Li2NiP4O12 [Cc] by r2SCAN+U -> unit cell volume (76 atoms) 972.0 Å³
HfO8Si2Sn [I-4m2, No. 119] by PBE -> cell volume 264.4 Å³, number of atoms in the cell 24
GeNiRu3Si [Pmn21, No. 31] by r2SCAN -> cell volume V 154.2 Å³, number of formula units Z 2
In3AlB2P3Sb3 [P31m] by PET-OMat-S (machine-learned potential) -> unit-cell volume (12 atoms) 289.0 Å³
As2La3Se [C2/m, No. 12] by HSE06 -> unit-cell volume 348.1 Å³, number of atoms in the cell 12, volume per atom 29.01 Å³
NbPt2 [Fd-3m, No. 227] by SG4 -> cell volume V (Z = 8) 388.4 Å³
β-AlH4Li by r2SCAN -> unit cell volume 214.1 Å³, number of atoms in the cell 24
C5Mn11W6 [C2/m, No. 12] by PBE -> cell volume V (Z = 2) 477.4 Å³
BInN2 [P3m1, No. 156] by LDA -> cell volume 40.17 Å³, number of atoms in the cell 4
Rh6BiSbAs3 [P-6m2] by PBE -> volume of the conventional unit cell 184.0 Å³, number of atoms in the cell 11
Cs2LiGdCl6 [Fm-3m] by PBE+U -> volume of the unit cell (40 atoms) 1217 Å³
Ni3Sn4 [C2/m] by r2SCAN -> cell volume V (14 atoms) 248.2 Å³
ordered Si0.5Ge0.5 [Pmma, No. 51] by PBEsol -> volume of the unit cell (4 atoms) 85.16 Å³
CoRu3 [P4/mmm, No. 123] by PBEsol -> unit cell volume 50.28 Å³, number of formula units Z 1
Pr2CuSi [P21/m] by r2SCAN -> unit cell volume 199.4 Å³, number of formula units Z 2
Mg2Zn [I4/mcm, No. 140] by LDA -> unit cell volume 222.7 Å³, number of formula units Z 4
BiN2F5 [Immm] by LDA (remark: doubtful: it relaxed to a cell whose proportions differ from the given one's by over 8%) -> conventional cell volume 243.7 Å³, number of atoms in the cell 16, volume per atom 15.23 Å³
MnO5V2 [Cmcm, No. 63] by r2SCAN -> unit-cell volume (32 atoms) 416.3 Å³
Al2Fe6NbSc3 [Cm, No. 8] by PBEsol -> cell volume 331.4 Å³, number of formula units Z 2
MoAu7 [Fm-3m] by PBEsol -> unit-cell volume (32 atoms) 546.6 Å³
AgNb3O8 [C2/c, No. 15] by HISS -> volume of the unit cell (48 atoms) 594.7 Å³, volume per atom 12.39 Å³
cubic La2O3 [Ia-3, No. 206] by r2SCAN -> unit-cell volume (80 atoms) 1474 Å³, volume per atom 18.42 Å³
spinel CoMn2O4 by r2SCAN -> unit cell volume (Z = 4) 298.8 Å³
hexagonal close-packed Os by PBEsol -> cell volume V (2 atoms) 27.75 Å³, volume per atom 13.88 Å³